DFT results

formula & symmetry & theory & remark & result & expt. \\
\hline
Ba4LaIr3O12 & C2/m & r²SCAN & - & energy above the hull (EAH) 0.0 meV atom⁻¹; cohesive energy per atom 5.57 eV atom⁻¹; crystal density 7.89 g cm⁻³; ΔH$_f$ (incl. SOC) -2.205 eV atom⁻¹ & - \\
Cs2In4O7 & P-31m & r²SCAN & - & energy above the hull (EAH) 21 meV atom⁻¹; cohesive energy per atom 4.11 eV atom⁻¹; crystal density 6.55 g cm⁻³ & - \\
ScAgLa$_2$Se$_5$ & Cmc2$_1$ & r²SCAN+rVV10 & - & energy above the hull (EAH) 44 meV atom⁻¹; cohesive energy per atom 5.11 eV atom⁻¹; crystal density 6.18 g cm⁻³ & - \\
CaLaMnTiO6 & Pc & r²SCAN+U & - & energy above the hull (EAH) 26 meV atom⁻¹; crystal density 5.35 g cm⁻³ & - \\
BiEu$_4$I$_5$ & C2/m & r²SCAN+rVV10 & - & energy above the hull (EAH) 8 meV atom⁻¹; cohesive energy per atom 3.62 eV atom⁻¹; crystal density 5.78 g cm⁻³; ΔH$_f$ (incl. SOC) -1.658 eV atom⁻¹ & - \\
YCaAsSe & R3m & r²SCAN+rVV10 & - & energy above the hull (EAH) 79 meV atom⁻¹; cohesive energy per atom 5.08 eV atom⁻¹; crystal density 4.63 g cm⁻³ & - \\
PaCu$_2$Ra$_2$Se$_5$ & C2/m & r²SCAN+rVV10 & - & energy above the hull (EAH) 0.0 meV atom⁻¹; cohesive energy per atom 4.72 eV atom⁻¹; crystal density 7.45 g cm⁻³; ΔH$_f$ (incl. SOC) -1.526 eV atom⁻¹ & - \\
FeMgBiO$_5$ & P2$_1$/c & r²SCAN+U & - & energy above the hull (EAH) 92 meV atom⁻¹; crystal density 5.73 g cm⁻³; ΔH$_f$ (incl. SOC) -1.610 eV atom⁻¹ & - \\
CrMgSF$_5$ & P1 & r²SCAN+U & - & energy above the hull (EAH) 250 meV atom⁻¹; crystal density 2.33 g cm⁻³ & - \\
SrCa2SbN & P4/mmm & r²SCAN & - & energy above the hull (EAH) 21 meV atom⁻¹; cohesive energy per atom 3.88 eV atom⁻¹; crystal density 4.11 g cm⁻³; ΔH$_f$ (incl. SOC) -1.222 eV atom⁻¹ & - \\
Ba3Nb2O2(PO4)4 & P-1 & r²SCAN & - & energy above the hull (EAH) 0.0 meV atom⁻¹; cohesive energy per atom 6.02 eV atom⁻¹; crystal density 4.08 g cm⁻³ & - \\
Cl6 Cs1 Ir1 Sr1 & No. 149 & r²SCAN+rVV10 & - & energy above the hull (EAH) 89 meV atom⁻¹; cohesive energy per atom 3.80 eV atom⁻¹; crystal density 3.42 g cm⁻³; ΔH$_f$ (incl. SOC) -1.784 eV atom⁻¹ & - \\
C$_{10}$H$_8$Br$_2$HgN$_2$S$_2$ & C2/c & r²SCAN+rVV10 & - & energy above the hull (EAH) 273 meV atom⁻¹; cohesive energy per atom 4.64 eV atom⁻¹; crystal density 2.71 g cm⁻³; ΔH$_f$ (incl. SOC) -0.034 eV atom⁻¹ & - \\
PdCuNa$_2$F$_8$ & Cmmm & r²SCAN & - & energy above the hull (EAH) 35 meV atom⁻¹; cohesive energy per atom 3.55 eV atom⁻¹; crystal density 3.88 g cm⁻³ & - \\
PrHf3F15 & R3m & r²SCAN & 4f levels left out & energy above the hull (EAH) 17 meV atom⁻¹; crystal density 5.95 g cm⁻³; ΔH$_f$ (incl. SOC) -4.123 eV atom⁻¹ & - \\
Sr2FeAl3O8 & P21 & r²SCAN+U & - & energy above the hull (EAH) 22 meV atom⁻¹; crystal density 3.71 g cm⁻³ & - \\
KMnCl3 & Pnma & r²SCAN+U & - & energy above the hull (EAH) 5 meV atom⁻¹; crystal density 2.67 g cm⁻³ & KMnCl3 (tetragonal perovskite): density 2.67 g/cm³ (flotation in toluene) \\
Na$_2$NiSe$_2$O$_8$ & P$\bar{1}$ & r²SCAN+U & - & energy above the hull (EAH) 29 meV atom⁻¹; crystal density 3.70 g cm⁻³ & - \\
CN & Pnnm & r²SCAN & - & energy above the hull (EAH) 405 meV atom⁻¹; cohesive energy per atom 5.80 eV atom⁻¹; crystal density 3.51 g cm⁻³ & - \\
Mg2CoH5 & P4/nmm & r²SCAN & - & energy above the hull (EAH) 0.0 meV atom⁻¹; cohesive energy per atom 2.78 eV atom⁻¹; crystal density 2.93 g cm⁻³ & density 2.882 g/cm³ \\
UPb$_3$Tl$_2$Se$_6$ & C2/m & r²SCAN+rVV10 & - & energy above the hull (EAH) 18 meV atom⁻¹; cohesive energy per atom 3.85 eV atom⁻¹; crystal density 8.09 g cm⁻³; ΔH$_f$ (incl. SOC) -0.757 eV atom⁻¹ & - \\
Cu$_2$SrO$_3$ & Cmmm & r²SCAN & - & energy above the hull (EAH) 8 meV atom⁻¹; cohesive energy per atom 4.56 eV atom⁻¹; crystal density 5.51 g cm⁻³ & - \\
C$_{20}$H$_{13}$F$_3$N$_2$O$_2$ & P$\bar{1}$ & r²SCAN+rVV10 & - & energy above the hull (EAH) 363 meV atom⁻¹; cohesive energy per atom 5.24 eV atom⁻¹; crystal density 1.55 g cm⁻³ & - \\
B$_5$H$_{11}$ & P2$_1$/c & r²SCAN+rVV10 & - & energy above the hull (EAH) 32 meV atom⁻¹; cohesive energy per atom 3.61 eV atom⁻¹; crystal density 0.79 g cm⁻³ & density 0.745 g/cm³ (monoclinic, solid, below its melting point) \\